DFT results

Q: What does r2SCAN+rVV10 give for BiLa3NSe (P21/m)?
A: The average interband contribution to Im(ε) in the 800–2500 nm range is 6.4.

Q: What does DFT (r2SCAN) give for ZrRhSi (P21/m)?
A: The average interband contribution to Im(ε) in the 800–2500 nm range is 27.

Q: What does DFT (r2SCAN) give for Ba2Ni3Si5 (Ibam)?
A: The average interband contribution to Im(ε) in the 800–2500 nm range is 19.

Q: What does DFT (r2SCAN) give for Ca3Ge4Zn4 (Immm)?
A: The average interband contribution to Im(ε) in the 800–2500 nm range is 15.

Q: What does DFT (r2SCAN) give for In4ScZr3 (P4/mmm)?
A: The average interband contribution to Im(ε) in the 800–2500 nm range is 21.

Task: estimate the DFT (r2SCAN) result for Ag4Ca5Cu (P4/mmm).
Answer: average interband contribution to Im(ε) in the 800–2500 nm range 3.7

Q: What does DFT (r2SCAN) give for GaSn2 (R-3m)?
A: The average interband contribution to Im(ε) in the 800–2500 nm range is 31.

Task: estimate the DFT (r2SCAN) result for Zr6NiPb2 (P-62m).
Answer: average interband contribution to Im(ε) in the 800–2500 nm range 30

Q: What does DFT (r2SCAN) give for As2BaNbRu (I-4m2)?
A: The average interband contribution to Im(ε) in the 800–2500 nm range is 19.

Task: estimate the DFT (r2SCAN) result for Ba2Pt6SiAs (R-3m).
Answer: average interband contribution to Im(ε) in the 800–2500 nm range 26

Q: What does DFT (r2SCAN) give for Ir3Mg2Sn2 (R-3m)?
A: The average interband contribution to Im(ε) in the 800–2500 nm range is 23.

Task: estimate the DFT (r2SCAN) result for As2HfS2Zr (Imm2).
Answer: average interband contribution to Im(ε) in the 800–2500 nm range 9.3

Task: estimate the DFT (r2SCAN) result for Ti4Mn3Cu (P4/mmm).
Answer: average interband contribution to Im(ε) in the 800–2500 nm range 35

Task: estimate the DFT (r2SCAN) result for Au3MgSn4Sr2 (P-4m2).
Answer: average interband contribution to Im(ε) in the 800–2500 nm range 25

Task: estimate the DFT (r2SCAN) result for Ti2Mo3Si4 (P21/c).
Answer: average interband contribution to Im(ε) in the 800–2500 nm range 47

Task: estimate the DFT (r2SCAN) result for MgPd3Au2 (Cmmm).
Answer: average interband contribution to Im(ε) in the 800–2500 nm range 31